PdAg7 in Fm-3m | PBEsol | volume: 16 Å³ per atom
BaAu2GeS4 in C2221, No. 20 | r2SCAN | bulk over shear modulus: 2.51 | longitudinal sound speed: 2.94 km/s | transverse sound speed: 1.50 km/s | mean sound speed: 1.68 km/s | Debye temperature: 171 K | minimum lattice thermal conductivity: 0.39 W/(m K)
MnFeNi4GaSi in P4mm, No. 99, superlattice with 2/2 periodicity | HSE06 (remark: doubtful: it includes the strain energy of another functional's geometry) | formation energy: -0.4 eV per atom
CaRuB4 in Cmmm, No. 65 | r2SCAN | states at the Fermi level per eV per atom of its element (Ca 3d): 0.12 | states at the Fermi level per eV per atom of its element (Ru 4d): 1.06 | states at the Fermi level per eV per atom of its element (B 2p): 0.14
CuSnP2 in I-42d, No. 122 | r2SCAN | states at the Fermi level: 0.55 per eV per atom
ordered GaTe0.5Se0.5 in P-6m2, No. 187 | r2SCAN+D3(BJ) | volume: 27 Å³ per atom
Ca6Cu16N in Im-3m, No. 229 | r2SCAN | theoretical band gap: 0.0 eV
SrIn(BF4)F2 in P1 | r2SCAN + spin-orbit coupling | r2SCAN gap with the coupling: 3.84 eV
ordered Mg0.25Cd0.75Se in P-43m, No. 215, p-type conduction | HSE06 + spin-orbit coupling | Seebeck coefficient at 300 K (doping 1e+18 per cm³): 529 μV/K | Seebeck coefficient at 300 K (doping 1e+19 per cm³): 333 μV/K | Seebeck coefficient at 300 K (doping 1e+20 per cm³): 154 μV/K | Seebeck coefficient at 300 K (doping 1e+21 per cm³): 50 μV/K
C26H24CoF2N8O10 in P-1, No. 2 | r2SCAN+rVV10 | energy above hull: 197 meV/atom | cohesive energy: 5.07 eV/atom | density: 1.79 g/cm³
PtRhF6 in P-1, No. 2 | r2SCAN | vibrational free energy (50 K): 56 meV/atom | vibrational free energy (100 K): 54 meV/atom | vibrational free energy (200 K): 42 meV/atom | vibrational free energy (298 K): 23 meV/atom | vibrational free energy (600 K): -75 meV/atom | vibrational free energy (1000 K): -262 meV/atom
Pb3Fe2F12 in P-1, No. 2 | r2SCAN+U | effective density of valence states at 300 K: 5.2e+20 per cm³ | distance to the next valence band of its spin: 0.00 eV | distance to the valence top of the other spin: 0.01 eV
NbNiAs in Pnma | HSE06 + spin-orbit coupling | undoped conductivity over relaxation time (c, 300 K): 90 ×10¹⁸ per Ω m s | undoped conductivity over relaxation time (c, 600 K): 100 ×10¹⁸ per Ω m s | undoped conductivity over relaxation time (c, 900 K): 120 ×10¹⁸ per Ω m s
IrCu2Al in I4/mmm, No. 139 | r2SCAN+rVV10 | volume: 13 Å³ per atom
Ca6Bi2AsP in P21/c, No. 14, carbon-on-bismuth substitution (CBi) | r2SCAN+rVV10 with HSE06 band edges | zero phonon line (hole capture at charge -1): 0.78 eV | relaxation energy (hole capture at charge -1): 0.38 eV | mean phonon energy (hole capture at charge -1): 26 meV | lower bound on the Huang Rhys factor (hole capture at charge -1): 14.8 | classical barrier to nonradiative capture (hole capture at charge -1): 0.10 eV | emission peak if radiative (hole capture at charge -1): 0.39 eV
Rh3In4 in R-3m, (0001) surface, 7.2 Å film | PET-OMAD-S (machine-learned potential) | surface energy: 1.1 J/m²
PdPtCu14 in Amm2, No. 38 | r2SCAN | electrons per atom (filled shells, Pd 4d): 9.5 | band centre from the Fermi level (filled shells, Pd 4d): -3.20 eV | electrons per atom (filled shells, Pt 5d): 9.2 | band centre from the Fermi level (filled shells, Pt 5d): -3.46 eV | electrons per atom (filled shells, Cu 3d): 9.8 | band centre from the Fermi level (filled shells, Cu 3d): -2.85 eV
Mg3Si9B36C in R3m, No. 160 | r2SCAN | static dielectric constant: 20
a-Zr0.95Ti0.05O2 | r2SCAN+rVV10 (remark: a learned potential made the glass; this method failed its lab check; its conductivities tend to be low) | Allen-Feldman thermal conductivity (100 K): 0.512 W/(m K) | Allen-Feldman thermal conductivity (150 K): 0.744 W/(m K) | Allen-Feldman thermal conductivity (200 K): 0.909 W/(m K) | Allen-Feldman thermal conductivity (250 K): 1.02 W/(m K) | Allen-Feldman thermal conductivity (400 K): 1.20 W/(m K) | Allen-Feldman thermal conductivity (500 K): 1.25 W/(m K)
La2FeCo2 in Immm, No. 71 | r2SCAN | plasma frequency: 2.60 eV | rms Fermi velocity: 2.58 ×10⁵ m/s | resistivity times mean free path: 20.1 ×10⁻¹⁶ Ω m² | lowest plasma frequency: 2.17 eV | highest plasma frequency: 3.16 eV | resistivity times mean free path along best axis: 13.7 ×10⁻¹⁶ Ω m²
LuMn2Si2 in I4/mmm | r2SCAN | interband ε2 (0.5 eV): 32 | interband ε2 (0.75 eV): 32 | interband ε2 (1 eV): 28 | interband ε2 (1.25 eV): 23 | interband ε2 (1.5 eV): 24 | interband ε2 (2 eV): 18
ordered Cd0.4Zn0.6Se in R3m, No. 160, in the unit cell of Cd2Zn3S5 | r2SCAN | theoretical band gap: 1.6 eV
dolomite-type SrSn(BO3)2 in R-3, No. 148 | r2SCAN | specific heat at 300 K: 0.496 J/(g K)
Sb2TeSe2 in R3m, Se on Sb's site, site 3a at 0 0 0, in the growth that favours it most | r2SCAN+rVV10 with HSE06 band edges | formation energy with Fermi level in mid gap: 1.09 eV